Simulation summary

revPBE+D3 gives HoIr intermetallic in No. 221 a cell volume of 37.92 Å³ and a number of formula units Z of 1.
DFT (r2SCAN) gives the holmium cadmium germanide Ho<sub>2</sub>CdGe<sub>2</sub> in No. 127 a cell volume (10 atoms) of 218.3 Å³.
r2SCAN+U+rVV10 gives the zinc manganese tin oxide Zn<sub>2</sub>MnSnO<sub>6</sub> in No. 163 a cell volume (Z = 2) of 211.4 Å³ and a volume per atom of 10.57 Å³.
SevenNet-0 (machine-learned potential) predicts that the ruthenium palladium nickel silicide RuPdNi<sub>2</sub>Si<sub>4</sub> in No. 6 has a cell volume (Z = 1) of 106.4 Å³.
rVV10 predicts that cubic NbN has a cell volume of 88.74 Å³, a number of formula units Z of 4 and a volume per atom of 11.09 Å³.
MEAM (force field) predicts that B19 PtV has a cell volume of 56.16 Å³ and a number of atoms in the cell of 4.
DFT (r2SCAN) gives the scandium silicide ScSi<sub>2</sub> in No. 63 a cell volume of 202.7 Å³ and a number of formula units Z of 4.
MS1 gives Na3F2Cl in P-3m1 a cell volume (6 atoms) of 92.48 Å³ and a volume per atom of 15.41 Å³.
DFT (PBEsol) predicts that Sc4PtNi2Al in R-3m has a cell volume (hexagonal axes, 24 atoms) of 403.4 Å³.
DFT (PBEsol) gives Sn3Ge3S2Se2Te2 in Cm a cell volume (Z = 2) of 600.6 Å³.
DFT (r2SCAN) gives the hafnium zinc nitride Hf<sub>2</sub>ZnN in No. 63 a cell volume (Z = 4) of 238.9 Å³.
vdW-DF-C09 gives the palladium indium antimonide PdInSb in No. 69 a cell volume of 507.4 Å³, a number of formula units Z of 8 and a volume per atom of 21.14 Å³.
DFT (r2SCAN) predicts that Fe<sub>7</sub>Al intermetallic in No. 123 has a cell volume (Z = 1) of 95.20 Å³ and a volume per atom of 11.90 Å³.
r2SCAN+rVV10 gives the tin selenide SnSe in No. 156 a cell volume (Z = 1) of 61.03 Å³.
hybrid DFT (HSE06) predicts that ZrNiAgAl intermetallic in No. 164 has a cell volume (8 atoms) of 132.0 Å³.
r2SCAN+U gives VRu<sub>2</sub>O<sub>4</sub>F<sub>2</sub> in No. 31 a cell volume (Z = 2) of 196.7 Å³.